At the r2SCAN+rVV10 level, CdPbSe2 (space group P4mm) shows a conventional cell volume (4 atoms) of 110.6 Å³.

According to MACE-MPA-0 (machine-learned potential), Sc4GeSe2Te (space group P2/m) has a unit cell volume (Z = 1) of 176.0 Å³.

At the DFT-PBEsol level, TiSiO4 (space group F-43m) shows a conventional cell volume of 491.0 Å³ and a number of atoms in the cell of 24.

According to DFT-PBE, NaCl-type WN has a unit-cell volume (8 atoms) of 82.78 Å³.

According to TM, SiSn (space group I213) has a unit-cell volume (16 atoms) of 353.7 Å³.

According to DFT-r2SCAN, Zr2TiMoN4 (space group I-4m2) has a unit-cell volume of 175.4 Å³ and a number of atoms in the cell of 16.

At the DFT-PBEsol level, AlRuAs (space group P4/nmm) shows a cell volume V (Z = 2) of 94.40 Å³ and a volume per atom of 15.73 Å³.

According to DFT-PBEsol, Cs2TaBr2Cl2I2 (space group Fmmm) has a cell volume V of 1270 Å³ and a number of atoms in the cell of 36.

According to r2SCAN+SOC, In2GaBP3Sb (space group Amm2) has a unit cell volume of 357.1 Å³ and a number of atoms in the cell of 16.

According to r2SCAN+D3(BJ)-ATM, Rb3CuI2 (space group Immm) has a unit cell volume (Z = 2) of 570.0 Å³ and a volume per atom of 47.50 Å³.

At the AM05 level, CsGeO6Br (space group P312) shows a unit-cell volume (9 atoms) of 146.4 Å³ and a volume per atom of 16.26 Å³.

At the PET-OMat-S (machine-learned potential) level, Pb3SnTi2O9 (space group Cmmm) shows a conventional cell volume (Z = 2) of 391.9 Å³.

At the DFT-r2SCAN level, Ru4Ir3B3 (space group P63mc) shows a conventional cell volume (20 atoms) of 233.0 Å³.

At the DFT-r2SCAN level, ZrCo4Pt (space group F-43m) shows a unit-cell volume (24 atoms) of 313.9 Å³ and a volume per atom of 13.08 Å³.

According to WC, Cu7Si (space group Fm-3m) has a unit cell volume (32 atoms) of 370.9 Å³.

At the rev-vdW-DF2 level, LiSn2As2 (space group P-3m1) shows a unit cell volume (Z = 2) of 249.5 Å³ and a volume per atom of 24.95 Å³.